At the DFT (PBE) level, LiOSeSm [P4/nmm, tetragonal] shows a cell volume V of 143.9 Å³, a number of atoms in the cell of 8 and a volume per atom of 17.99 Å³.
According to DFT (r2SCAN), Ti35Sn [P-6m2] has a cell volume V of 626.0 Å³, a number of atoms in the cell of 36 and a volume per atom of 17.39 Å³.